At the r2SCAN+rVV10 level, trigonal NiTi₂Te₄ in P3̄m1 shows a unit cell volume (Z = 1) of 161.5 Å³ and a volume per atom of 23.07 Å³.